First-principles data

With r²SCAN+D4, we obtain for GaTeCl (P3m1) a magnetic moment of 0.00 μB per formula unit.